Calculated properties

Ti4O5 in I4/m, #87, (310) face, on: cation
functional: r²SCAN+U
adsorption energy of H2O on a metal or metalloid ion: -0.79 eV
adsorption energy of NH3 on a metal or metalloid ion: -0.92 eV
adsorption energy of H2O on a metal or metalloid ion less that of NH3: 0.13 eV